Computed values

Compound & Symmetry & Method & Volume of the unit cell [Å³] & Number of formula units Z & Volume per atom [Å³] \\
\hline
LaPdGa & P$\bar{6}$m2, no. 187 & HSE & 69.37 & 1 & 23.12 \\